Simulation summary

compound; space group; functional; mean atomic volume [Å3/atom]
SnPd₂SrP; P4/nmm; r2SCAN; 20.2
double perovskite NbLuSr₂O₆; -; r2SCAN; 13.8